| formula | space group | case | functional | remark | result | observed |
|---|---|---|---|---|---|---|
| Co$_5$Pt$_7$ | Cm, monoclinic | - | r²SCAN | - | density 16.70 g/cm³; energy above competing phases 45 meV/atom; cohesive energy 5.38 eV/atom; states at Fermi level 0.61 per eV per atom | - |
| CaNb$_2$F$_{12}$ | C2, monoclinic | mobile holes (h⁺) | HSE06 with spin–orbit coupling | The holes are so heavy that they may hop rather than move in bands, which the calculation assumes | Seebeck coefficient at 900 K (doping 1e+18 per cm³) 973 μV/K; Seebeck coefficient at 900 K (doping 1e+19 per cm³) 775 μV/K; Seebeck coefficient at 900 K (doping 1e+20 per cm³) 576 μV/K; Seebeck coefficient at 900 K (doping 1e+21 per cm³) 379 μV/K | - |
| Cu4Zn8Sn | C2/m | Hg substituting for Zn (14-fold site), 1 in 16 | HSE | - | density of states within about 0.4 eV of the Fermi level 0.248 states/eV per atom | - |
| fcc Al(100)/cubic Si(100), coincidence cell 4 | - | - | r2SCAN+rVV10 with HSE06 band edges | this method failed a lab check: a barrier's change between two metals on one substrate | electron barrier 0.506 eV; hole barrier 0.609 eV | Al on Si: Schottky barrier for electrons 0.7 eV (n-type, cleaved surface, C/V), Schottky barrier for holes 0.58 eV (film, p-type, epitaxial metal layer) |
| GaBAs2 | P3m1 | -1.2% biaxial strain in the (0001) plane | HSE | - | calculated band gap 0.68 eV | - |
| PtAg3 | Pm-3m | - | LDA | - | volume 15.6 Å³/atom | - |
| PbMnWO$_6$ | P312, trigonal | 90° spin spiral | GGA-PBEsol | - | largest spin moment on one atom 2.676 μB; energy relative to the parallel start -3.105 meV per Mn atom | - |
| VPdGe | Pnma, orthorhombic | - | GGA-PBEsol | - | formation energy -0.37 eV/atom | - |
| Ca5(BO3)3F | Cm | Be on B's site, site 4b at 0.42 0.3 0.05, in the growth that favours it most | r2SCAN with HSE06 band edges | - | formation energy with Fermi level in mid gap 0.04 eV | - |
| La5Sc | Cmmm | - | r²SCAN | - | plasma frequency 3.02 eV; rms Fermi velocity 3.32 ×10⁵ m/s; resistivity times mean free path 19.0 ×10⁻¹⁶ Ω m²; lowest plasma frequency 2.56 eV; highest plasma frequency 3.30 eV; resistivity times mean free path along best axis 16.0 ×10⁻¹⁶ Ω m² | - |
| Ba$_2$LaAg$_5$S$_6$ | C2/m, monoclinic | electrons in the conduction band | HSE06 with spin–orbit coupling | - | highest power factor over relaxation time (300 K) 4.7 ×10¹⁰ W/(m K² s); highest power factor over relaxation time (600 K) 10 ×10¹⁰ W/(m K² s); highest power factor over relaxation time (900 K) 16 ×10¹⁰ W/(m K² s) | - |
| TiTaC$_2$ | R$\bar{3}$m, rhombohedral | - | G₀W₀@r2SCAN | - | lifetime of electrons at 2 eV by G0W0 8.0 fs; inelastic mean free path of electrons at 2 eV by G0W0 3.7 nm; inelastic mean free path of electrons at 5 eV by G0W0 0.8 nm; lifetime of holes at 2 eV by G0W0 14.5 fs; inelastic mean free path of holes at 2 eV by G0W0 10.5 nm | - |